First-principles data

With r2SCAN, with independent particles, we obtain for Sr4Ag3Zn (Pmm2, #25) an imaginary part of the film's refractive index at 193 nm of 1.16, a thin-film refractive index (n) at λ = 193 nm of 1.05 and a film thickness required to reach an optical density of 3 at 193 nm of 96 nm.